Crystal	Space group	Theory	Result
rhombohedral Mg₂SnZn₂O₅	R3m, #160	MACE-MPA-0 (machine-learned potential)	volume of the conventional unit cell (hexagonal axes, Z = 3) 405.1 Å³
tetragonal scandium orthoaluminate	I4/mcm, #140	rigid-ion Morse (force field)	volume of the conventional unit cell (Z = 4) 197.5 Å³; volume per atom 9.875 Å³